crystal; symmetry; case; functional; remark; result
monoclinic LaBiO₄; C2/c; -; r2SCAN with spin–orbit coupling; The undoped crystal's own electrons and holes change the coefficient by 10 μV/K or more up to 10¹⁸ per cm³ at 900 K, and the second set's often at heavier doping and lower temperature too. Those values hang on the gap, and on giving electrons and holes the same relaxation time. r2SCAN usually makes a gap too narrow. HSE06 gives these bands a gap of 2.49 eV; undoped Seebeck coefficient with scattering by density of states (900 K) -780 μV/K
cubic ordered MgSe₀.₇₅S₀.₂₅; P-43m; -; a fit to the RPA's screening (on r2SCAN's bands); -; inverse range of the screening 1.16 Å⁻¹
orthorhombic KTlBr₄; Pnna; -; HSE06; -; calculated band gap 3.13 eV
P63/mmc MoTe2(0001) on Fdd2 Sr3P4(010); -; -; r2SCAN+rVV10 with HSE06 band edges; -; "valence offset (film less substrate) -0.361 eV; conduction offset (film less substrate) -0.653 eV"
cubic CoSi₂ (111) deposited on cubic Si (111); -; -; r2SCAN+rVV10; -; shortest distance across 2.34 Å
rhombohedral P₂TeS₆; R3; S vacancy (V_S), Wyckoff site 9b, x = 0, y = 0.68, z = 0.14; r2SCAN+rVV10 with HSE06 band edges; From another starting structure this defect rearranged the whole cell, so a lower form exists, its energies are upper limits, and its levels may be wrong; emission width at 300 K (electron capture at charge -1) 0.41 eV
rhombohedral Cs₂TlSc₃F₁₂; R-3m; -; r2SCAN; -; "hole mass (in the ab plane) 13 m_e; hole mass (along c) 5.2 m_e"
orthorhombic BTe; Fmm2; -; r2SCAN+rVV10; -; volume 21.2 Å³ per atom
tetragonal GdPt₂InSi; P4/nmm; -; r2SCAN; -; states at Fermi level with spin-orbit coupling 0.56 per eV per atom
monoclinic Ni₈Ir₂Zn; C2/m; -; r2SCAN; -; "electrons per atom (filled shells, Ni 3d) 8.8; band centre from the Fermi level (filled shells, Ni 3d) -2.18 eV; electrons per atom (filled shells, Ir 5d) 8.0; band centre from the Fermi level (filled shells, Ir 5d) -3.76 eV; electrons per atom (filled shells, Zn 3d) 10; band centre from the Fermi level (filled shells, Zn 3d) -7.36 eV"
tetragonal La₂MgIr₄Sn₃; P-4m2; -; r2SCAN; -; "interband ε2 (3 eV) 12; interband ε2 (5 eV) 7.5"
monoclinic CdGeAsP; Cc; holes; r2SCAN with spin–orbit coupling; The undoped crystal's own electrons and holes change the coefficient by 10 μV/K or more up to 10¹⁸ per cm³ at 900 K, and the second set's often at heavier doping and lower temperature too. Those values hang on the gap, and on giving electrons and holes the same relaxation time. r2SCAN usually makes a gap too narrow. HSE06 gives these bands a gap of 1.06 eV; "highest power factor over relaxation time (with a coefficient of at least 100 microvolt per K, 300 K) 6.1 ×10¹⁰ W/(m K² s); highest power factor over relaxation time (with a coefficient of at least 100 microvolt per K, 600 K) 30 ×10¹⁰ W/(m K² s)"
hexagonal Ni₆AuIn₄Bi; P-6m2; -; r2SCAN+SOC; -; density of states within about 0.4 eV of the Fermi level 0.526 states/eV per atom
Ag5Si; Amm2; -; PET-MAD-S 1.6 (machine-learned potential); -; volume 16.9 Å³ per atom
rhombohedral InGa₃P₃As; R3m; ε_biax = -0.5% in the (0001) plane; HSE06; -; lowest optical phonon at the zone centre (negative if imaginary) 47.79 cm⁻¹
cubic VN (100)/cubic ScPtSb (100) interface; -; -; r2SCAN+rVV10 with HSE06 band edges; this method failed a lab check: a barrier's change between two metals on one substrate; "electron barrier 0.952 eV; hole barrier -0.175 eV"
monoclinic Li₅BrO₆; C2/m; -; r2SCAN; -; formation energy -1.32 eV per atom
amorphous Sb10Te82Se8; -; -; r2SCAN with HSE06's shift; a learned potential made the glass; refractive index at 1550 nm 5.049
rhombohedral BaMn(SO₄)₂; R-3; -; r2SCAN+U; -; site moments (Mn) 4.33 μB
tetragonal BaAu₆Sn₂; P4/mmm; -; r2SCAN; -; "width of hyperbolic range 0.00 eV; mean interband ε2 from 800 to 2500 nm 35"
hexagonal CePdP; P6₃/mmc; -; r2SCAN; -; "energy above hull 0.0 meV/atom; cohesive energy 5.20 eV/atom; density 7.51 g/cm³"
BaMgIn2; R-3m; -; r2SCAN; -; "nearest neighbours (Mg–In) 2.96 Å; nearest neighbours (Ba–In) 3.65 Å"
orthorhombic Sr₅LaAg₆; Immm; -; r2SCAN; -; "plasma frequency 3.97 eV; rms Fermi velocity 4.94 ×10⁵ m/s; resistivity times mean free path 16.3 ×10⁻¹⁶ Ω m²; lowest plasma frequency 3.54 eV; highest plasma frequency 4.17 eV; resistivity times mean free path along best axis 14.6 ×10⁻¹⁶ Ω m²"
Al₀.₇₅Ga₀.₂₅As₀.₃₇₅P₀.₄₃₇₅Sb₀.₁₈₇₅/Ge heterojunction, coherently strained to (110)-oriented Ge; -; -; HSE06 with spin–orbit coupling; this method failed a lab check: barrier for electrons; electron barrier from the first layer into the second 0.003 eV
trigonal SrZnOTe; P3m1; carriers: holes; PBEsol, with HSE06's band energies; -; "hole mobility from full matrix elements, along the best axis 97 cm²/(V s); hole mobility in the basal plane, where the crystal is tetragonal, trigonal or hexagonal 97 cm²/(V s); hole mobility along c, where the crystal is tetragonal, trigonal or hexagonal 13 cm²/(V s); weighted hole mobility, the mobility times the density-of-states mass to the power 3/2 23 cm²/(V s); momentum relaxation time of holes 13 fs; size of the Seebeck coefficient with 10¹⁸ holes per cm³, by that model 370 μV/K"
YFe; P63/mmc; -; PET-OMat-S (machine-learned potential); -; "elastic constant C44 15.32 GPa; Poisson's ratio (Hill average) 0.343; longitudinal speed of sound in a polycrystal 4.502 km/s; transverse speed of sound in a polycrystal 2.203 km/s; elastic Debye temperature 269.8 K"
theta-alumina; -; N–vacancy complex (N_O–V_Al); HSE06; N_O–v_Al can rearrange into a lower defect; "net spin moment (charge +3) 1 μB; net spin moment (charge +1) 1 μB; net spin moment (charge 0) 2 μB; net spin moment (charge -2) 2 μB"
cubic Zr₃Ni₃Sb₄; I-43d; -; HSE06; -; "electronic permittivity 28.0; refractive index 5.29; birefringence 0.000; reflectance below the gap 0.465; electronic polarisability 40.4 Å³ per formula unit"
triclinic tungsten tetrachloride; P-1; -; r2SCAN+U+rVV10; -; "field gradient Vzz (W) 32.0 ×10²¹ V/m²; field gradient's asymmetry (W) 0.71"
triclinic Hf₃Zr₂C₃N₂; P1; neutral Hf-on-Zr antisite defect (Hf_Zr) (site 1 of 2), supercell size: 30 atoms; r2SCAN; -; density of states within about 0.4 eV of the Fermi level 0.208 states/eV per atom
Sc2RuC2; P4/mbm; -; r2SCAN; -; "unscreened plasma energy of free electrons 3.90 eV; least unscreened plasma energy over polarisations 2.57 eV; lowest plasmon 13.75 eV; sunlight absorbed by an opaque piece 49 %; daylight through a 10 nm film 29 %; width of hyperbolic range 0.12 eV"
cubic Mg₃NiO₄; Pm-3m; uniaxially strained by -1.5% along [110]; r2SCAN+rVV10; -; net magnetic moment 0.00 μB per atom